Simulation summary

Crystal  Space group  Case  Functional  Remark  Result
RbNaPaBr6  P-31c, no. 163  -  r2SCAN+rVV10  -  hull distance 25 meV atom⁻¹; cohesive energy 3.77 eV/atom; D_calc 3.98 g/cm³; formation energy E_f calculated with spin–orbit coupling (SOC) -1.793 eV/atom
non-crystalline HfSiNO (atomic ratio Hf:Si:N:O = 18.2:18.2:18.2:45.5)  -  C replacing O (CO), averaged over sites  r²SCAN  the same calculation in HSE06 failed its lab check in oxides; a learned potential made the glass  (0/-2) transition level above the valence band 1.62 eV; (+2/-1) transition level above the valence band 1.33 eV; (+1/-2) transition level above the valence band 1.57 eV
CrWO4  P-421m  -  HSE06  -  largest atom-resolved magnetic moment 2.45 μB; magnetization 0.00 T; ferromagnetic stabilization energy relative to the lowest competing magnetic order -21 meV per magnetic atom
Zn2WO4  C2/c, no. 15  O vacancy defect (VO), Wyckoff site 8f, x = 0.15, y = 0.29, z = 0.68, optimal growth conditions for forming this defect  r2SCAN with HSE06 band edges  -  E_form (E_F at midgap) 2.19 eV
HfNbPd  P4/nmm  -  SevenNet-0 (machine-learned potential)  -  volume 18.4 Å3/atom
GdTiO3  Pnma  (100) surface, ending in 2 O over Gd  r²SCAN  -  sphere-integrated magnetisation of the outermost gadolinium atoms 6.78 μB; sphere-integrated magnetisation of the outermost titanium atoms 0.47 μB
BaGa2GeS6  P1  -  r²SCAN  -  computed Kane energy E_P of the lowest direct interband transition 0.38 eV
Sc12PdIn3  P4/mmm, no. 123  -  r²SCAN  -  relative change in magnetic moment per unit volumetric strain, (dM/M)/(dV/V) 0.38; incompressibility K 68.0 GPa
Sr3Rh7Zn2  R-3m  -  r²SCAN  -  Drude plasma frequency 3.09 eV; root mean square (RMS) electron velocity on the Fermi surface 2.96 ×10⁵ m/s; ρ·λ 16.5 ×10⁻¹⁶ Ω m²; lowest plasma frequency ω_p 1.77 eV; largest intraband plasma frequency 3.57 eV; figure of merit ρλ along the optimal transport axis 12.5 ×10⁻¹⁶ Ω m²
InGa3AsSb3  Cm  (010) surface, 8.3 Å film  r²SCAN  -  mean distance to the closest neighbouring atom 2.714 Å; slab thickness between the outermost nuclei 6.272 Å; shortest interatomic distance d_min 2.531 Å
YS2  C2/m, no. 12  temp. 600 K  r²SCAN  -  50% quantile of the κ_L-weighted phonon frequency distribution for a 100 nm grain size 82 cm-1; 90% quantile of the κ_L-weighted phonon frequency distribution for a 100 nm grain size 171 cm-1
AlGaN2(100) [wurtzite (11-20)]/ZnSe(110) interface  -  -  r2SCAN+rVV10  -  ideal work of separation 0.838 J/m^2; shortest distance across the interface 2.01 Å; interface dipole -0.192 eV
La4Ni3Ag  Pmm2, no. 25  -  r²SCAN  -  product of resistivity and electron mean free path along the least favourable axis 18.7 ×10⁻¹⁶ Ω m²
SnH3SBr3  Pmc21  -  r2SCAN+rVV10  -  effective mass of holes in the a direction 0.10 m_e; c-axis hole mass m_h,c 0.21 m_e; m_h* along b 0.26 m_e
Sr6PN2I3  C2/m, no. 12  -  r2SCAN+rVV10  -  mean Bader atomic volume of strontium 19.9 Å^3; mean Bader atomic volume of phosphorus 40.0 Å^3; mean Bader atomic volume of nitrogen 24.6 Å^3; mean Bader atomic volume of iodine 46.3 Å^3
LiAc2PtO6  P2_1/c, no. 14  -  HSE06  -  computed smallest direct gap 0.80 eV
C3H5N4NaO6  P21/c  -  r2SCAN+rVV10  -  m_e* (2° from [001]) 11 m_e; CB effective mass m_e* at 2° from the a* direction 23 m_e
Ti4NiBi2  I4/mcm, no. 140  -  r²SCAN  -  Ti 3d partial density of states at the Fermi level per eV per Ti atom 0.58; Ni 3d partial density of states at the Fermi level per eV per Ni atom 0.28; Bi 6s partial density of states at the Fermi level per eV per Bi atom 0.004; Bi 6p partial density of states at the Fermi level per eV per Bi atom 0.057
CdCu2GeTeSe3  Cm, no. 8  -  r2SCAN-L  -  volume 24.7 Å3/atom
Zr2Co3Sn  P63/mmc  -  r²SCAN  -  Sn 5p orbital occupancy per atom 3.3; DOS-weighted average of E − E_F over occupied Sn 5p states -3.59 eV
BaZn2GaAl  I4mm, no. 107  -  r²SCAN  -  ε_1 at 633 nm 2.1; imaginary part of the relative permittivity at 633 nm 21
Sr2CaLaSe4  P2/m  -  r2SCAN+rVV10  metallic, and in good metals electrons carry most of the heat  ratio of bulk modulus to shear modulus 1.62; longitudinal sound velocity v_L 4.54 km s⁻¹; shear wave velocity 2.64 km s⁻¹; v_m 2.93 km s⁻¹; Θ_D 286 K; minimum lattice thermal conductivity 0.59 W/m·K
Y5Cu4Al  P4/mmm  -  HSE06  -  computed band-gap energy 0.00 eV
C6H6N6O3  P2_1/m, no. 11  -  r2SCAN+rVV10  -  formation energy from the elements 0.09 eV/atom